Q: What does TPSS give for FeAlGe (I4mm, No. 107) (remark: other calculations of this phase find no net moment)?
A: The total magnetization is 1.00 μB per formula unit.

Task: estimate the r²SCAN result for Sc₂PdAl₃ (R3̄m, No. 166).
Answer: total magnetization 0.00 μB per formula unit

Q: What does r2SCAN+U+rVV10 give for alpha-VO(HPO₄)·2H₂O?
A: The total magnetization is 0.00 μB per formula unit.

Q: What does r²SCAN give for Ca₂CoMnN₂ (P4₂/mnm, No. 136)?
A: The total magnetization is 0.00 μB per formula unit.

Task: estimate the r²SCAN result for Nb5Mo3 (Im-3m).
Answer: total magnetization 0.00 μB per formula unit

Task: estimate the r²SCAN result for Tl₄NpF₁₀ (C2/m, No. 12).
Answer: total magnetization 0.00 μB per formula unit

Q: What does r²SCAN give for Os₂SbAsTe₂ (P1̄, No. 2)?
A: The total magnetization is 0.00 μB per formula unit.

Task: estimate the HSE06 result for Fe₃PbTe₂ (P6₃/mmc, No. 194) (remark: another spin order may be lower).
Answer: total magnetization 8.92 μB per formula unit

Q: What does PBE give for NbBr₄ (C2/m, No. 12)?
A: The total magnetization is 0.00 μB per formula unit.

Q: What does r²SCAN give for CrTi₂Te₄ (C2/m, No. 12)?
A: The total magnetization is 6.00 μB per formula unit.

Task: estimate the r²SCAN result for NaAlP₂S₆ (P3̄1c, No. 163).
Answer: total magnetization 0.00 μB per formula unit

Q: What does PBE+U give for Ag₄VAl₃O₈ (R3̄m, No. 166) (remark: another spin order may be lower)?
A: The total magnetization is 2.00 μB per formula unit.

Q: What does r2SCAN+rVV10 give for KCdAs (P6̄m2, No. 187)?
A: The total magnetization is 0.00 μB per formula unit.

Q: What does r²SCAN give for Gd₂Y₂O₄TeF₂ (I4/mmm, No. 139)?
A: The total magnetization is 0.00 μB per formula unit.

Q: What does LAK give for Sr₂SnFeO₆ (Fm3̄m, No. 225)?
A: The total magnetization is 4.00 μB per formula unit.

Q: What does r²SCAN give for RbZnAsO₄ (P2₁, No. 4)?
A: The total magnetization is 0.00 μB per formula unit.

Q: What does r²SCAN give for Na₂FeS₂ (Ibam, No. 72)?
A: The total magnetization is 0.00 μB per formula unit.

Q: What does LDA give for Zr₂Co₂₁B₆ (Fm3̄m, No. 225)?
A: The total magnetization is 18.10 μB per formula unit.

Task: estimate the optB86b-vdW result for BiO(NO3) (P21/c).
Answer: total magnetization 0.00 μB per formula unit

Q: What does r²SCAN give for ZnBeS2 (Cm)?
A: The total magnetization is 0.00 μB per formula unit.

Q: What does r2SCAN+U give for CoFeF₆ (P4/mmm, No. 123)?
A: The total magnetization is 0.00 μB per formula unit.

Q: What does PBE give for YCo₂As₂ (I4/mmm, No. 139)?
A: The total magnetization is 1.52 μB per formula unit.

Task: estimate the r2SCAN+rVV10 result for C12H14CoN4O5Se2 (P-1).
Answer: total magnetization 0.00 μB per formula unit

Task: estimate the r²SCAN result for Ir₂ZnGa (Fm3̄m, No. 225).
Answer: total magnetization 0.00 μB per formula unit